CrRh₆Pt [P4/mmm]; r2SCAN; E above hull: 27 meV per atom; cohesive energy of the solid: 5.32 eV/atom; D(EF): 0.98 per eV per atom; γ_band: 18.48 mJ/(mol K²); D_calc: 12.97 g/cm3; formation enthalpy with spin-orbit coupling: -0.095 eV/atom
NdMg3 [Fm-3m]; r2SCAN+rVV10, harmonic; first phonon band gap edge ratio from r2SCAN (upper/lower, 1 when there is no gap): 1.62; r2SCAN-calculated energy of zero-point motion: 31.0 meV per atom; lattice vibrational entropy (r2SCAN, T = 298 K): 135.2 J/(mol K)
Co₂Ni [I4₁/amd], (001) face, 10.3 Å slab; PBEsol+DMFT; coefficient of the T-linear term in the electronic heat capacity: 75.39 mJ/(mol K²)
SrCa₃Ni [Pmn2₁]; r2SCAN+rVV10; E above hull: 55 meV per atom; cohesive energy of the solid: 2.68 eV/atom; D(EF): 0.59 per eV per atom; γ_band: 7.00 mJ/(mol K²); D_calc: 2.42 g/cm3